{"compound": "F-43m AlP (110) on F-43m GaAs (110)", "method": "r²SCAN+rVV10 with dielectric-dependent hybrid r²SCAN band edges", "ΔE_v (AlP relative to GaAs) [eV]": -1.31}
{"compound": "I-42m Ag2ZnSnS4 (001) on I4/mmm BaO2 (001)", "method": "r²SCAN+rVV10 with HSE06 band edges", "ΔE_v (Ag2ZnSnS4 relative to BaO2) [eV]": 0.73, "ΔE_c (Ag2ZnSnS4 relative to BaO2) [eV]": -1.80}
{"compound": "Fm-3m Rb2Se (111) on R-3m LiCoO2 (0001)", "method": "r²SCAN+rVV10 with HSE06 band edges", "ΔE_v (Rb2Se relative to LiCoO2) [eV]": 0.400, "ΔE_c (Rb2Se relative to LiCoO2) [eV]": -1.22}
{"compound": "I4/mmm Sr4As2O (001) on P6_3/mmc MoSe2 (0001)", "method": "r²SCAN+rVV10 with HSE06 band edges", "ΔE_v (Sr4As2O relative to MoSe2) [eV]": 0.847, "ΔE_c (Sr4As2O relative to MoSe2) [eV]": 1.19}
{"compound": "P6_3mc ZnO (11-20) on I-42d CuAlS2 (101)", "method": "r²SCAN+rVV10 with HSE06 band edges", "ΔE_v (ZnO relative to CuAlS2) [eV]": -1.48, "ΔE_c (ZnO relative to CuAlS2) [eV]": -2.09}
{"compound": "C2/c Ta2O5(100) on Pnma YFeO3(110)", "method": "r²SCAN+rVV10 with HSE06 band edges", "ΔE_v (Ta2O5 relative to YFeO3) [eV]": -0.34, "ΔE_c (Ta2O5 relative to YFeO3) [eV]": 0.72}
{"compound": "Pm-3m SrTiO3 (110) on F-43m ZnSe (110)", "method": "r²SCAN+rVV10 with HSE06 band edges", "ΔE_v (SrTiO3 relative to ZnSe) [eV]": -2.52, "ΔE_c (SrTiO3 relative to ZnSe) [eV]": -1.53}
{"compound": "I4/mmm CaO2 (001) on P4_2/mnm SnO2 (110)", "method": "r²SCAN+rVV10 with HSE06 band edges", "ΔE_v (CaO2 relative to SnO2) [eV]": 2.01, "ΔE_c (CaO2 relative to SnO2) [eV]": 4.27}
{"compound": "I4_1/amd ScPO4 (100) on P4_2/mnm TiO2 (110)", "method": "r²SCAN+rVV10 with HSE06 band edges", "ΔE_v (ScPO4 relative to TiO2) [eV]": -1.47, "ΔE_c (ScPO4 relative to TiO2) [eV]": 1.86}
{"compound": "I-42d CuBSe2 (110) on Fd-3m C (110)", "method": "r²SCAN+rVV10 with HSE06 band edges", "ΔE_v (CuBSe2 relative to C) [eV]": 0.45, "ΔE_c (CuBSe2 relative to C) [eV]": -2.51}
{"compound": "Pnma ThSe2 (101) on F-43m InAs (110)", "method": "r²SCAN+rVV10 with HSE06 band edges", "ΔE_v (ThSe2 relative to InAs) [eV]": -0.97, "ΔE_c (ThSe2 relative to InAs) [eV]": -0.21}
{"compound": "P4_2/mnm SnO2 (100) on I4/mmm Ba2ZrO4 (001), fit 2", "method": "r²SCAN+rVV10 with HSE06 band edges", "ΔE_v (SnO2 relative to Ba2ZrO4) [eV]": -2.82, "ΔE_c (SnO2 relative to Ba2ZrO4) [eV]": -4.58}